DFT results

compound, space group, case, theory, remark, result
rhombohedral scandium carbodiimide (Sc₂(CN₂)₃), R3̄c, Cu at an interstitial site, hybrid DFT (HSE06), -, transition level ε(+2/+1) measured from the VBM 1.02 eV; transition level ε(+2/+1) measured down from the CBM 3.65 eV; transition level ε(+1/−1) measured from the VBM 4.09 eV; transition level ε(+1/−1) measured down from the CBM 0.58 eV; transition level ε(−1/−2) measured from the VBM 4.52 eV; transition level ε(−1/−2) measured down from the CBM 0.15 eV
Ta2V2C3, C2/m, -, DFT (r2SCAN), -, electric field gradient V_zz at Ta 16.3 ×10²¹ V/m²; tantalum electric field gradient (EFG) asymmetry parameter 0.17; Ta quadrupolar coupling constant C_Q (absolute value) 1248 MHz; highest-frequency Ta NQR line 267 MHz; electric field gradient V_zz at V -6.19 ×10²¹ V/m²; vanadium electric field gradient (EFG) asymmetry parameter 0.28
tetragonal CaGa₈La₂Mg, P4̄m2, 2 + 2 superlattice, DFT (r2SCAN), -, theoretical density 5.958 g/cm3; mean nearest-neighbor separation 2.871 Å; lattice constant a 5.750 Å; c-axis lattice parameter 15.18 Å; mean separation ⟨d⟩ between calcium and its 16 closest neighbors 3.357 Å; mean separation ⟨d⟩ between magnesium and its 16 closest neighbors 3.310 Å
monoclinic GeMg₃Sc₂, Pm, -, DFT-PBEsol, doubtful: it relaxed to a cell whose proportions differ from the given one's by over 8%, DOS near E_F (about ±0.2 eV) 0.899 states/eV per atom
YCuSb2, P4/nmm, (103) surface, DFT (r2SCAN), -, WF 4.28 eV
trigonal N₈O₆P₆Sr₃, P3̄, -, r²SCAN shifted to the HSE06 gap, -, "E_onset (direct absorption, α = 1/μm) 6.68 eV; theoretical absorption onset relative to the band gap 0.67 eV; E_onset (direct absorption, α = 10/μm) 7.22 eV; direct contribution to the absorption coefficient at 589 nm 0.00 per μm; ideal solar cell efficiency for a 0.5 μm thick absorber with direct absorption only 0.0 %"
Cs2AgBiF6, Fm-3m, -, hybrid DFT (HSE06), -, theoretical minimum direct band gap 5.14 eV
monoclinic CdCuGaTe₃, Cm, -, DFT-PBEsol, -, lowest zone-center optical phonon frequency (negative if imaginary) 38.84 cm-1